First-principles data

Formula, Symmetry, Functional, Result
CoNiCu, Fmm2, DFT (PBE), cell volume V 136.4 Å³; number of atoms in the cell 12
Cd2HgZnSeTe3, "Pmm2, #25", DFT-LDA, unit cell volume 238.4 Å³; number of atoms in the cell 8
C5H8Te3, C2/c, r²SCAN+D3(BJ), conventional cell volume 965.8 Å³; number of formula units Z 4; volume per atom 15.09 Å³
CsRbAuInCl6, "F-43m, #216", PET-MAD-S 1.6 (machine-learned potential), cell volume (40 atoms) 1157 Å³
SnIr2O6, "P-31m, #162", r²SCAN+rVV10, conventional cell volume 99.72 Å³; number of atoms in the cell 9; volume per atom 11.08 Å³
In2TiO5, "Pnma, #62", r2SCAN meta-GGA, unit cell volume 380.8 Å³; number of atoms in the cell 32
NiFeAl2S5, Cm, r²SCAN+rVV10, cell volume V 2413 Å³; number of formula units Z 16; volume per atom 16.76 Å³
LiBaSb, "P63/mmc, #194", HSE06 hybrid DFT, cell volume V 191.0 Å³; number of formula units Z 2
YNiF5, C2/c, r²SCAN+U, cell volume 399.6 Å³; number of atoms in the cell 28; volume per atom 14.27 Å³
MgAuF5, "P-1, #2", DFT (PBEsol), cell volume V (7 atoms) 96.83 Å³; volume per atom 13.83 Å³
BaLaSb, I4/mmm, r²SCAN+rVV10, unit cell volume (12 atoms) 454.7 Å³
TiVO4, "P-421m, #113", DFT (PBEsol), unit cell volume 120.1 Å³; number of formula units Z 2
Ge2Sn5Si, "Cmm2, #35", HSE06 hybrid DFT, unit cell volume 505.7 Å³; number of formula units Z 2
C7H7MgNO6, "C2/c, #15", r²SCAN+rVV10, cell volume 802.6 Å³; number of formula units Z 4
Rb2SnF6, "P-3, #147", DFT (PBE), volume of the unit cell (9 atoms) 164.1 Å³; volume per atom 18.23 Å³
(C4N2Cl4)(Cl2), P2/m, r²SCAN+D4, conventional cell volume 313.2 Å³; number of formula units Z 1
SnO, Cmce, rev-vdW-DF2, conventional cell volume (16 atoms) 287.9 Å³; volume per atom 17.99 Å³
HgInIO6, "P321, #150", HSE06+D3, volume of the conventional unit cell (Z = 3) 349.9 Å³
Hf3TiO8, Pmm2, DFT (PBE), unit cell volume (12 atoms) 134.1 Å³
Pb3SSe2, "C2/c, #15", r2SCAN meta-GGA, unit cell volume 684.8 Å³; number of formula units Z 4
Pb2ThO4, "I4/mmm, #139", r2SCAN meta-GGA, conventional cell volume (Z = 2) 257.6 Å³; volume per atom 18.40 Å³
HfZr3C4, "P-43m, #215", PET-OMAD-S (machine-learned potential), conventional cell volume 127.6 Å³; number of atoms in the cell 8; volume per atom 15.95 Å³
UFeAs2, P4/nmm, r2SCAN meta-GGA, unit-cell volume (8 atoms) 150.6 Å³; volume per atom 18.83 Å³
K3Hf4Ti8N16, "R3m, #160", r2SCAN meta-GGA, unit cell volume (hexagonal axes) 1148 Å³; number of atoms in the cell 93